r2SCAN run on Cs4HgGa2GeTe8 (space group Cc, no. 9) finished: cell volume per atom = 41 A^3/atom
r²SCAN+rVV10 run on Sr2BiAs2 (space group P4/mbm, no. 127) finished: cell volume per atom = 28 A^3/atom
PET-OMat-S (machine-learned potential) run on Sr3Mg2P4 (space group C2/m, no. 12), (100) in-plane biaxial strain of +1% finished: cell volume per atom = 25 A^3/atom
r2SCAN run on Al7Si8 (space group P2/m, no. 10), ISPIN = 1 finished: cell volume per atom = 19 A^3/atom
r2SCAN run on Al2NP (space group P-4m2), -1.6% uniaxial strain along [100] finished: cell volume per atom = 15 A^3/atom
AM05 run on LaAuZn2Sn (space group I4mm, no. 107) finished: cell volume per atom = 22 A^3/atom
r2SCAN run on La2Rh4GaAs3 (space group P-4m2, no. 115) finished: cell volume per atom = 19 A^3/atom
HSE06+D3 run on In2Te2ClBr (space group Cm, no. 8) finished: cell volume per atom = 37 A^3/atom